Simulation summary

Task: estimate the rSCAN result for Cu2 Sn3 (#164).
Answer: conventional cell volume 105.1 Å³ and number of formula units Z 1

Task: estimate the DFT-PBEsol result for Cd3 Mg1 S2 Se1 Te1 (#6).
Answer: unit cell volume 218.6 Å³ and number of formula units Z 1

Task: estimate the DFT-r2SCAN result for Ge1 P4 Y5 (#87).
Answer: unit-cell volume (20 atoms) 467.0 Å³ and volume per atom 23.35 Å³

Q: What does DFT (LDA) give for As1 B2 Sb1 (#160)?
A: The unit cell volume (hexagonal axes, Z = 3) is 183.5 Å³.

Q: What does r2SCAN+rVV10 give for KAsBr4 (Pnna)?
A: The conventional cell volume is 771.1 Å³, the number of atoms in the cell is 24 and the volume per atom is 32.13 Å³.

Task: estimate the DFT-PBE result for Ni1 Pt1 V1 (#44).
Answer: unit cell volume 78.76 Å³ and number of formula units Z 2

Task: estimate the DFT-r2SCAN result for Sr3PaO6 (R-3).
Answer: cell volume (hexagonal axes, Z = 6) 1076 Å³

Q: What does DFT (LDA) give for VF5 (P4/n)?
A: The cell volume V (12 atoms) is 141.1 Å³.

Task: estimate the DFT-PBEsol result for Ag1 Bi2 Cu1 In2 (#22).
Answer: cell volume 548.4 Å³ and number of formula units Z 4

Task: estimate the DFT-PBEsol result for O2 Sn1 (#122).
Answer: volume of the conventional unit cell (Z = 4) 263.7 Å³

Task: estimate the DFT (LDA) result for cubic GaSb.
Answer: unit cell volume 225.5 Å³ and number of atoms in the cell 8

Task: estimate the DFT-r2SCAN result for In2 Nb1 O5 (#7).
Answer: volume of the conventional unit cell 875.5 Å³ and number of formula units Z 8

Q: What does PET-OMat-S (machine-learned potential) give for Au2 Ga2 Sr1 (#70)?
A: The unit-cell volume is 933.2 Å³ and the number of formula units Z is 8.

Q: What does rVV10 give for AgBSe2 (P-1)?
A: The unit cell volume (8 atoms) is 197.0 Å³.

Q: What does DFT-PBEsol give for Cr2AlNbS6 (R3)?
A: The unit cell volume (hexagonal axes, 30 atoms) is 510.6 Å³.

Q: What does PET-OMat-S (machine-learned potential) give for Br1 Ca3 Cl1 S2 (#8)?
A: The volume of the conventional unit cell is 391.7 Å³ and the number of atoms in the cell is 14.

Task: estimate the GFN1-xTB (tight binding) result for C1 Si7 (#38).
Answer: cell volume V (16 atoms) 305.2 Å³ and volume per atom 19.08 Å³

Task: estimate the DFT-PBE result for Hf3Zr3Si2O16 (C2).
Answer: volume of the conventional unit cell 522.1 Å³, number of atoms in the cell 48 and volume per atom 10.88 Å³

Q: What does Stillinger-Weber (force field) give for Cd1 Se1 (#152) (remark: doubtful)?
A: The cell volume is 160.0 Å³ and the number of atoms in the cell is 6.

Task: estimate the GFN1-xTB (tight binding) result for BiSe (Fm-3m).
Answer: unit cell volume (Z = 4) 209.3 Å³

Q: What does DFT-PBEsol give for ZrGeSi2N4O2 (P1)?
A: The unit cell volume is 136.7 Å³ and the number of formula units Z is 1.

Q: What does DFT-PBEsol give for cubic BaSnO3?
A: The unit cell volume (5 atoms) is 70.04 Å³ and the volume per atom is 14.01 Å³.

Task: estimate the DFT-PBEsol result for SnCO4 (R-3m).
Answer: volume of the conventional unit cell (hexagonal axes, Z = 6) 649.1 Å³ and volume per atom 18.03 Å³

Q: What does DFT (LDA) give for GeSb2Te4 (R3m)?
A: The unit-cell volume (hexagonal axes, Z = 3) is 628.0 Å³.